First-principles data

Task: estimate the r2SCAN meta-GGA result for SmBi2O4Cl (space group P4/mmm).
Answer: number of 5d electrons per samarium atom in filled states 1.1, mean energy of the filled samarium 5d states measured from the valence band edge -2.73 eV, number of 6s electrons per bismuth atom in filled states 1.7, mean energy of the filled bismuth 6s states measured from the valence band edge -8.18 eV, number of 6p electrons per bismuth atom in filled states 1.4 and mean energy of the filled bismuth 6p states measured from the valence band edge -3.26 eV